HSE06 predicts that Sr2VWO6 in Fm-3m, No. 225 has a sizes of the largest moments within atomic spheres (V) of 1.91 μB.

HSE06 predicts that AgSeS2O8 in C2/m, No. 12 has a sizes of the largest moments within atomic spheres (Se) of 0.35 μB.

HSE06 predicts that Fe5Cr(PO4)6 in R3 has a sizes of the largest moments within atomic spheres (Fe) of 4.16 μB and a sizes of the largest moments within atomic spheres (Cr) of 2.39 μB.

HSE06 gives Co2FeGeO6 in R3, No. 146 a sizes of the largest moments within atomic spheres (Fe) of 3.97 μB, a sizes of the largest moments within atomic spheres (Co) of 2.59 μB and a sizes of the largest moments within atomic spheres (O) of 0.14 μB.

HSE06 predicts that TlSrFeCl5 in C2/c has a sizes of the largest moments within atomic spheres (Fe) of 3.52 μB.

HSE06 gives Ba3Pt2O9 in R-3c, No. 167 a sizes of the largest moments within atomic spheres (Pt) of 0.46 μB and a sizes of the largest moments within atomic spheres (O) of 0.41 μB.

HSE06 predicts that Fr2KMnF6 in I4/mmm has a sizes of the largest moments within atomic spheres (Mn) of 3.31 μB.

HSE06 predicts that SrCo4O8 in C2/m, No. 12 has a sizes of the largest moments within atomic spheres (Co) of 1.02 μB.

HSE06 predicts that KPbFe2Cl8 in P1 has a sizes of the largest moments within atomic spheres (Fe) of 3.94 μB and a sizes of the largest moments within atomic spheres (Cl) of 0.14 μB.

HSE06 gives Na2InCrO4 in P2/m, No. 10 a sizes of the largest moments within atomic spheres (Cr) of 2.54 μB.

HSE06 gives Sr3ZnCoO6 in C2/c, No. 15 a sizes of the largest moments within atomic spheres (Co) of 1.03 μB.

HSE06 gives cesium hexachlorotitanate(III) in C2/c, No. 15 a sizes of the largest moments within atomic spheres (Ti) of 0.83 μB.

HSE06 gives Fr2K4Fe2O5 in C2/m, No. 12 a sizes of the largest moments within atomic spheres (Fe) of 3.24 μB and a sizes of the largest moments within atomic spheres (O) of 0.14 μB.

HSE06 predicts that CsCrUO6 in P2_1/c, No. 14 has a sizes of the largest moments within atomic spheres (Cr) of 0.82 μB and a sizes of the largest moments within atomic spheres (O) of 0.12 μB.

HSE06 gives Pa2H2Te3 in Immm, No. 71 a sizes of the largest moments within atomic spheres (Pa) of 0.76 μB.

HSE06 gives manganese orthostannate in Pbam, No. 55 a sizes of the largest moments within atomic spheres (Mn) of 4.20 μB.

HSE06 gives K4OsO4 in I4/m, No. 87 a sizes of the largest moments within atomic spheres (Os) of 0.85 μB and a sizes of the largest moments within atomic spheres (O) of 0.14 μB.

HSE06 predicts that CuC10N4H4S4Cl2 in P-1, No. 2 has a sizes of the largest moments within atomic spheres (Cu) of 0.69 μB.

HSE06 predicts that CsHg2F7 in Cmmm, No. 65 has a sizes of the largest moments within atomic spheres (F) of 0.33 μB and a sizes of the largest moments within atomic spheres (Hg) of 0.32 μB.

HSE06 predicts that MgMnF4 in C2/c, No. 15 has a sizes of the largest moments within atomic spheres (Mn) of 4.29 μB.

HSE06 gives CsLiMoF6 in C2, No. 5 a sizes of the largest moments within atomic spheres (Mo) of 1.09 μB.

HSE06 gives MgCoO3 in P-1, No. 2 a sizes of the largest moments within atomic spheres (Co) of 0.94 μB.

HSE06 predicts that CoSb3(PO4)6 in P1, No. 1 has a sizes of the largest moments within atomic spheres (Co) of 3.19 μB and a sizes of the largest moments within atomic spheres (O) of 0.10 μB.

HSE06 gives Nb8O3(PO4)(P2O7)7 in P1, No. 1 a sizes of the largest moments within atomic spheres (Nb) of 0.49 μB.